formula, space group, theory, result
PbMg₄SeTe₄, I4/mmm, HISS, unit cell volume (20 atoms) 534.7 Å³
Cs₂MgCdBr₆, Fm3̄m, DFT-HSE06, unit cell volume 1319 Å³; number of formula units Z 4
TaSnSe₂, P6₃/mmc, DFT-PBEsol, unit cell volume 182.8 Å³; number of atoms in the cell 8; volume per atom 22.85 Å³
Sn₂PbSi₅, P4̄2m, GFN1-xTB (tight binding), unit cell volume (8 atoms) 213.9 Å³; volume per atom 26.73 Å³
Ca2HfZrS6, Pmc21, MACE-MPA-0 (machine-learned potential), unit cell volume 438.1 Å³; number of atoms in the cell 20
Mg₂IrPtCu₄, I4/mmm, DFT-r2SCAN, unit cell volume (16 atoms) 214.7 Å³; volume per atom 13.42 Å³
CdTeMoO₆, P4̄2₁m, PET-OMat-S+D3(BJ) (machine-learned potential), unit cell volume 255.9 Å³; number of formula units Z 2
θ-Al₂Cu, -, AM05, unit cell volume (12 atoms) 173.1 Å³; volume per atom 14.43 Å³